{"compound": "Li3Y7Ge2S8", "space_group": "P1", "method": "DFT-r2SCAN", "net magnetization [μB/atom]": 0.0}
{"compound": "Ti4GeSi7", "space_group": "I212121", "method": "DFT-r2SCAN", "energy of the highest-frequency phonon mode [meV]": 53}
{"compound": "KBa3Si5B7O24", "space_group": "P3", "method": "DFT-r2SCAN", "density ρ [g/cm^3]": 3.72, "ΔE vs. competing phases [meV/atom]": 41, "cohesion energy [eV atom⁻¹]": 6.42}
{"compound": "MgB2S4O16", "space_group": "C2/c", "method": "DFT-r2SCAN", "average volume per atom [Å^3/atom]": 12}